Task: estimate the r2SCAN+rVV10, against HSE06's band edges result for the H interstitial in Cu2GeHgSe3Te in Cm.
Answer: formation energy of H_i⁺ at the VBM 1.16 eV